First-principles data

When ScPt2Cu [P4/mmm] is calculated with vdW-DF3-opt2, the unit-cell volume (Z = 1) is 59.94 Å³.
When SiTi2Zn3 [Fmmm] is calculated with DFT-r2SCAN, the cell volume is 1422 Å³ and the number of formula units Z is 16.
When AlO3Pr [R-3c] is calculated with optB88-vdW, the cell volume V (hexagonal axes) is 327.0 Å³, the number of formula units Z is 6 and the volume per atom is 10.90 Å³.
When Ba4N2Se [Cmcm] is calculated with DFT-r2SCAN, the volume of the unit cell (28 atoms) is 803.3 Å³.
When Z-phase CrNTa is calculated with DFT-r2SCAN, the unit cell volume is 66.66 Å³ and the number of formula units Z is 2.
We ran DFT-PBEsol on CuNiMn4O8 [F-43m] and found that its cell volume is 539.3 Å³, its number of formula units Z is 4 and its volume per atom is 9.630 Å³.
We ran GFN1-xTB (tight binding) on Al3GaP4 [P-43m] and found that its unit cell volume is 173.2 Å³ and its number of atoms in the cell is 8.
When Re3Pt5 [Cmmm] is calculated with SevenNet-0 (machine-learned potential), the cell volume (16 atoms) is 241.5 Å³ and the volume per atom is 15.10 Å³.
We ran DFT-PBEsol on RuNb2Cr2N5 [Imm2] and found that its volume of the conventional unit cell is 190.3 Å³ and its number of formula units Z is 2.
When CsCl-type AlCo is calculated with DFT-r2SCAN, the volume of the conventional unit cell (Z = 1) is 22.76 Å³.
We ran DFT (LDA) on Ga4NP2Bi [Pmm2] and found that its volume of the unit cell is 156.7 Å³ and its number of atoms in the cell is 8.
We ran r2SCAN+rVV10 on SSc4Se4Te [C2/m] and found that its unit cell volume (20 atoms) is 496.7 Å³.
We ran DFT-PBEsol on V3W2Al [P4/mmm] and found that its unit cell volume (6 atoms) is 85.05 Å³.
We ran DFT-r2SCAN on CoFeMn2 [Imm2] (remark: doubtful) and found that its unit cell volume is 104.1 Å³ and its number of atoms in the cell is 8.
We ran DFT-r2SCAN on Al5B3N8 [Pm] and found that its unit cell volume is 138.8 Å³, its number of formula units Z is 1 and its volume per atom is 8.676 Å³.
We ran r2SCAN+rVV10 on PtSSe [P3m1] and found that its volume of the unit cell (12 atoms) is 240.5 Å³.
We ran GFN1-xTB (tight binding) on Al5As3InP3 [Cm] and found that its unit cell volume (24 atoms) is 534.6 Å³.
We ran DFT-PBEsol on Bi6Ga5In [P3m1] and found that its unit cell volume is 393.7 Å³ and its number of formula units Z is 1.
When RhCo2Pt2Al5 [P4/mmm] is calculated with HISS (remark: doubtful), the conventional cell volume (Z = 1) is 131.7 Å³.
We ran DFT-PBEsol on GaInN4Sc2 [R3m] and found that its unit cell volume (hexagonal axes) is 265.1 Å³ and its number of formula units Z is 3.
We ran MS-PBEl on CaGa4Pd2Si2Sr [C2] (remark: doubtful: this method may have relaxed the cell to another structure than the given one) and found that its volume of the conventional unit cell is 381.1 Å³, its number of atoms in the cell is 20 and its volume per atom is 19.05 Å³.
We ran DFT-HSE06 on W2Mo4Co3Ru [Amm2] and found that its unit-cell volume (20 atoms) is 284.8 Å³ and its volume per atom is 14.24 Å³.
When hexagonal FeGe [P6/mmm] is calculated with r2SCAN+rVV10, the cell volume V (6 atoms) is 87.00 Å³ and the volume per atom is 14.50 Å³.
When Mn2O21Pb7Si6 [R-3] is calculated with DFT-r2SCAN, the volume of the unit cell (hexagonal axes, Z = 6) is 3130 Å³ and the volume per atom is 14.49 Å³.
We ran PET-OMAD-S+D3(BJ) (machine-learned potential) on C12H6N2O2S [P21/c] and found that its unit cell volume (Z = 4) is 949.4 Å³.
When GaHfNi4 [Cmmm] is calculated with DFT-r2SCAN, the unit-cell volume is 154.2 Å³ and the number of atoms in the cell is 12.
When Ba2CdPt2 [Immm] is calculated with DFT-PBE, the unit-cell volume (10 atoms) is 279.4 Å³ and the volume per atom is 27.94 Å³.
We ran DFT-r2SCAN on Mo2Zn9Ga3 [P-3m1] and found that its volume of the unit cell is 221.1 Å³ and its number of formula units Z is 1.
We ran r2SCAN+SOC on AgIn3As2Se2 [P-4m2] and found that its unit cell volume (8 atoms) is 226.5 Å³.
When GaInLa2 [P4/mmm] is calculated with DFT-r2SCAN, the cell volume V is 115.4 Å³, the number of formula units Z is 1 and the volume per atom is 28.86 Å³.
We ran r2SCAN+rVV10 on As4Ga2HgSn [I-4] and found that its unit cell volume is 401.4 Å³ and its number of atoms in the cell is 16.
When zircon-type LuO4V [I41/amd] is calculated with DFT-HSE06, the unit cell volume (Z = 4) is 307.4 Å³.